monoclinic B2 N1 P1 (No. 12) | rev-vdW-DF2 | volume of the conventional unit cell (Z = 4): 195.1 Å³
monoclinic Ge2 Nb1 Ni1 Si2 (No. 5) | r2SCAN | volume of the conventional unit cell (Z = 2): 176.1 Å³
MnP-type WP (Pnma) | PET-OMat-S (machine-learned potential) | volume of the conventional unit cell (8 atoms): 117.3 Å³
Mg2ZnV2O8 (Cmce) | HSE06 | volume of the conventional unit cell: 575.6 Å³ | number of formula units Z: 4
rhombohedral Cd1 S1 Se1 Sn1 (No. 160) | PBEsol | volume of the conventional unit cell (hexagonal axes, Z = 3): 276.5 Å³
cubic H6 Na1 Ru1 Y1 (No. 216) | vdW-DF-cx | volume of the conventional unit cell: 337.5 Å³ | number of formula units Z: 4
orthorhombic C1 Si1 (No. 31) | PBE | volume of the conventional unit cell: 171.4 Å³ | number of formula units Z: 8
tetragonal Hg1 Mg1 Te2 (No. 115) | PBEsol | volume of the conventional unit cell (4 atoms): 135.6 Å³
K2Ge(IO3)6 (P3) | r2SCAN | volume of the conventional unit cell (Z = 1): 470.9 Å³
orthorhombic Ge5 Mn3 Zn2 (No. 38) | r2SCAN | volume of the conventional unit cell (Z = 16): 2869 Å³ | volume per atom: 17.93 Å³
Nb2N (Pnnm) | r2SCAN | volume of the conventional unit cell (Z = 2): 80.76 Å³ | volume per atom: 13.46 Å³
tetragonal C1 Ge2 Mn2 Zr2 (No. 139) | SevenNet-l3i5 (machine-learned potential) | volume of the conventional unit cell: 209.7 Å³ | number of formula units Z: 2